First-principles data

[PBEsol+DMFT] chromium vanadium molybdenum nitride (CrV₂MoN₄) in P3̄m1, P3̄m1-ordered, unlike-pair fraction 9%: maximum long-time d-shell magnetic moment in the paramagnetic phase = 0.342 μ_B, highest instantaneous on-site magnetic moment of the d electrons = 1.923 μ_B, m*/m_band = 1.329
[r2SCAN+rVV10] amorphous Ge46Sb19As5Te30 (remark: a learned potential made the glass; its conductivities tend to be high): Cahill–Pohl κ_min at 300 K = 0.35 W/m·K, high-temperature minimum thermal conductivity (Cahill model) = 0.36 W/m·K, longitudinal speed of sound = 2.85 km/s, transverse acoustic velocity = 1.61 km/s
[DFT (r2SCAN)] Ta-Rh-Ni compound TaRhNi₂ in I4̄m2: DOS near E_F (about ±0.2 eV) = 0.719 states/eV per atom, average electron speed at the Fermi level = 2.989 10⁵ m/s, direction-averaged Drude plasma frequency = 4.221 eV, unscreened plasma energy in the basal plane = 4.226 eV, bare c-axis plasma frequency ω_p,c = 4.208 eV, ⟨ρλ⟩ (orientational average) = 11.36 10⁻¹⁶ Ω m²
[DFT (r2SCAN)] strontium scandium neptunium oxide (Sr₂ScNpO₆) in P2₁/c: formation energy = -3.47 eV per atom
[DFT-PBEsol] hafnium vanadium phosphide (HfV₆P₄) in P6̄m2: elastic stiffness coefficient c33 = 289.7 GPa, elastic stiffness coefficient c44 = 97.46 GPa, polycrystalline Poisson's ratio ν (Hill average) = 0.347, longitudinal sound speed in the polycrystalline material = 6.620 km/s, speed of sound (shear waves, polycrystal) = 3.202 km/s, θ_D from elastic constants = 453.6 K
[hybrid DFT (HSE06)] lutetium silver vanadium telluride (LuAgV₂Te₄) in P2₁/m: calculated min. direct gap = 1.75 eV
[r2SCAN+U+rVV10] thallium iron iodide (Tl₃Fe₂I₈) in P1: ΔE_hull = 66 meV/atom, ρ = 5.56 g cm⁻³, energy of formation including the spin-orbit interaction = -0.430 eV per atom
[DFT (r2SCAN)] zirconium titanium oxide (Zr₃TiO₈) in I4̄2m, (112) surface plane, O termination above O and 2 O, from the bulk band edges: E_vac − E_CBM = 3.35 eV